First-principles data

MgHg2ZnSe4 (space group I-42m) by DFT-LDA (remark: doubtful: the gap is so narrow that the bands may be inverted) => hole mass (harmonic mean over directions) 0.075 m_e
NaH2AsO4·H2O (space group P21/m), electrons in the conduction band by r2SCAN+SOC => Seebeck coefficient at 300 K (doping 1e+18 per cm³) -418 μV/K, Seebeck coefficient at 300 K (doping 1e+19 per cm³) -226 μV/K, Seebeck coefficient at 300 K (doping 1e+20 per cm³) -76 μV/K
Al1 Ba1 F2 Li1 Mg2 O10 Si3 (space group P1) by r2SCAN meta-GGA => energy above hull 7 meV/atom, cohesive energy 5.97 eV/atom, density 3.51 g/cm³
tetragonal barium titanate (110) with an orthorhombic Na2PtO2(001) overlayer by r2SCAN+rVV10 => work of separation 0.751 J/m², shortest distance across 2.23 Å, interface dipole -1.19 eV